First-principles data

compound; symmetry; theory; result
SrGaO(BO₃); R3; HSE; cell volume (hexagonal axes, Z = 9) 747.2 Å³
Rh₄NiAuZn₆; I4/mmm; SG4; cell volume (24 atoms) 318.2 Å³
cubic K2SiF6; Fm-3m; r²SCAN; "cell volume 519.0 Å³; number of formula units Z 4; volume per atom 14.42 Å³"
HfTa₂C; Amm2; r²SCAN; "cell volume 126.9 Å³; number of formula units Z 2"
CuBr₂ (copper(II) bromide); Pa3̄; GGA-PBEsol; cell volume (12 atoms) 249.0 Å³
BeCuP; F4̄3m; GGA-PBEsol; cell volume (Z = 4) 148.7 Å³
NaLiC₂N₂; Pmc2₁; r²SCAN; "cell volume 255.8 Å³; number of formula units Z 2"
Co7Ga6Ge2; Fd-3m; GGA-PBE; cell volume (120 atoms) 1513 Å³
GeBiSe; C2/m; rev-vdW-DF2; cell volume (Z = 4) 356.2 Å³
KAgC₂N₂; C2/m; GGA-PBEsol; cell volume (Z = 2) 282.7 Å³
Ca8FeBi3ON2; P4/mmm; r2SCAN+rVV10; cell volume (15 atoms) 331.6 Å³
Ta3W2Mo; P3m1; GGA-PBEsol; "cell volume (6 atoms) 98.59 Å³; volume per atom 16.43 Å³"
LiTaN₂; I4̄2d; GGA-PBEsol; "cell volume 207.8 Å³; number of atoms in the cell 16; volume per atom 12.98 Å³"
Y2ZrInO; P4/mmm; GGA-PBEsol; "cell volume 99.64 Å³; number of atoms in the cell 5"
CoPt₂Cu₂; P3̄m1; GGA-PBEsol; cell volume (Z = 1) 64.69 Å³
Ti₈PbSi₃N₄; R3̄m; GGA-PBEsol; cell volume (hexagonal axes, 48 atoms) 619.0 Å³